Calculated properties

Within DFT-r2SCAN, a (110)-oriented surface of spinel Ni₃S₄ (terminated by half a plane of S over half a plane of Ni, half a plane of S and Ni₂S₂) is found to have a local moment on the nickel atoms nearest the surface of 0.41 Bohr magnetons.

Within DFT-r2SCAN, a (201̄)-oriented surface of Gd₃ONSe₂ (C2/m, #12) (terminated by O over Gd) is found to have a local moment on the gadolinium atoms nearest the surface of 6.83 Bohr magnetons.

Within DFT-r2SCAN, a (101)-oriented surface of Fe₂GdSi₂ (I4/mmm, #139) (terminated by half a plane of Gd over Fe) is found to have a local moment on the gadolinium atoms nearest the surface of 7.08 Bohr magnetons.

Within DFT-r2SCAN, a (101)-oriented surface of ThCr2Si2-type Ir₂CeSi₂ (terminated by half a plane of Ce over Ir) is found to have a local moment on the cerium atoms nearest the surface of 1.04 Bohr magnetons.

A (102)-oriented surface of MnYSi (P4/nmm, #129) (terminated by Si over Y and Mn) was studied in DFT-r2SCAN, where its local moment on the manganese atoms nearest the surface equals 3.69 Bohr magnetons.

Within DFT-r2SCAN, a (100)-oriented surface of Ti₅Te₄ (I4/m, #87) (terminated by Te over Ti) is found to have a local moment on the titanium atoms nearest the surface of 1.31 Bohr magnetons.

Within DFT-r2SCAN, a (110)-oriented surface of Heusler FeRu₂Si (terminated by FeRu2Si over FeRu2Si) is found to have a local moment on the ruthenium atoms nearest the surface of 0.48 Bohr magnetons and a local moment on the iron atoms nearest the surface of 3.30 Bohr magnetons.

A (101̄2)-oriented surface of 1T-VS₂ (terminated by S over V) was studied in r²SCAN+rVV10, where its local moment on the vanadium atoms nearest the surface equals 0.63 Bohr magnetons.

A (001)-oriented surface of Pd₂V (Immm, #71) (terminated by Pd over V) was studied in DFT-r2SCAN, where its local moment on the vanadium atoms nearest the surface equals 1.82 Bohr magnetons.

Within DFT-r2SCAN, the (021) surface of EuAuIn2 (Cmcm) (ending in Eu over In) is found to have a local moment on the europium atoms nearest the surface of 6.92 Bohr magnetons.

A (401)-oriented surface of FeNF₂ (C2/m, #12) (terminated by F over Fe) was studied in r²SCAN+U+rVV10, where its local moment on the iron atoms nearest the surface equals 3.41 Bohr magnetons.

A (102̄)-oriented surface of IrNa₂K₂O₄ (P2₁/c, #14) (terminated by K over Na) was studied in DFT-r2SCAN, where its local moment on the iridium atoms nearest the surface equals 1.16 Bohr magnetons.

Within DFT-r2SCAN, the (100) surface of TiIr (Pm-3m) (ending in half a plane of Ir over Ti) is found to have a local moment on the iridium atoms nearest the surface of 0.24 Bohr magnetons.

A (010)-oriented surface of TiNa₂Cl₄ (Pbam, #55) (terminated by Cl over Na) was studied in r²SCAN+U, where its local moment on the titanium atoms nearest the surface equals 1.57 Bohr magnetons.